Calculated properties

RPBE predicts that CsCl-type RuAl has a unit cell volume of 27.47 Å³ and a number of atoms in the cell of 2.